| Formula | Space group | Case | Theory | Remark | Result |
|---|---|---|---|---|---|
| F6MnSn2 | C2/c, monoclinic | - | r2SCAN+U+rVV10 | - | mean spins with what they induce (Mn) 5 μB |
| zinc-blende BeTe | - | F_Te defect | r2SCAN with HSE06 band edges | - | zero phonon line (hole capture at charge 0) 1.80 eV; relaxation energy (hole capture at charge 0) 0.40 eV; mean phonon energy (hole capture at charge 0) 41 meV; lower bound on the Huang Rhys factor (hole capture at charge 0) 9.8; classical barrier to nonradiative capture (hole capture at charge 0) 1.22 eV; emission peak if radiative (hole capture at charge 0) 1.40 eV |
| Rb2RhTe3O12 | R-3m | - | HSE | - | theoretical band gap 1.66 eV |
| AlCl5Pb | C2/c, monoclinic | - | r²SCAN | - | r2SCAN gap without the coupling 3.59 eV |
| V5Ge3C | P63/mcm | - | r²SCAN | - | field gradient Vzz (Ge) -10.9 ×10²¹ V/m²; field gradient's asymmetry (Ge) 0.95; quadrupole coupling size (Ge) 51.5 MHz; highest NQR line (Ge) 7.91 MHz; field gradient Vzz (C) -0.11 ×10²¹ V/m²; field gradient's asymmetry (C) 0.61 |
| KCu2VS4 | Ama2 | - | HSE | - | electronic permittivity 5.03; refractive index 2.24; birefringence 0.260; reflectance below the gap 0.147; electronic polarisability 24.2 Å³ per formula unit |
| Pb2ZrTiO6 | R3m | interstitial Ni | HSE | further charges may be stable | transition level above valence band (+1/0) 3.79 eV; transition level below conduction band (+1/0) 0.10 eV |
| FePd6Sb | P4/mmm, tetragonal | - | r²SCAN | metallic, and in good metals electrons carry most of the heat | bulk over shear modulus 2.96; longitudinal sound speed 4.77 km/s; transverse sound speed 2.30 km/s; mean sound speed 2.59 km/s; Debye temperature 310 K; minimum lattice thermal conductivity 0.85 W/(m K) |
| Au2Cl8Mn | C2/c, monoclinic | - | r2SCAN+U+rVV10 | - | sizes of spin moments (with spin-orbit coupling, Mn) 4.49 μB |
| CaIn2Zn2 | I4/mmm, tetragonal | - | r²SCAN | - | mean Bader basin volume (Ca) 15.7 Å³; mean Bader basin volume (Zn) 22.0 Å³; mean Bader basin volume (In) 25.9 Å³ |
| Cd2PoS | I-42d, tetragonal | Bi_Po defect, 1 out of 8 | r2SCANh | doubtful | theoretical widest gap near the Fermi level 0.377 eV; theoretical gap between filled and empty levels 0.377 eV |
| C4NZr5 | R-3m, rhombohedral | (10-11) slab, N termination above Zr | r²SCAN | - | work function 3.83 eV |